First-principles data

Calculations on ZrPt2S2Se4 in Cm with r2SCAN+D3(BJ) yield a unit-cell volume (Z = 2) of 393.1 Å³ and a volume per atom of 21.84 Å³.